DFT results

As1 Hg1 P3 (P3m1, No. 156)
functional: r²SCAN+rVV10
total spin moment per formula unit: 0.00 μB